Calculated properties

r2SCAN+D4 predicts that spinel ZnFe2O4 [Fd-3m] (remark: the highest of several; with HSE06's ε∞) has a LO(Γ) frequency of 643 cm-1.
r²SCAN predicts that K2CrO4 [Pnma] (remark: the highest of several in any direction) has a LO(Γ) frequency of 992 cm-1.